Computed values

crystal, space group, system, theory, RPA adsorption energy of CO [eV]
lithium iridium tin germanide LiIr2Sn2Ge2, "R-3m, rhombohedral", "(0001) facet, sites: 2", "RPA, on RPBE's structures", -0.51